Computed values

Compound, Symmetry, Theory, Result
Fe₃(PO₄)(OH)₆·3H₂O, R3m, HSE06+D3, volume of the conventional unit cell (hexagonal axes) 751.7 Å³; number of formula units Z 3; volume per atom 8.640 Å³
MgTaRuCu, F4̄3m, DFT-PBEsol, volume of the conventional unit cell (16 atoms) 237.3 Å³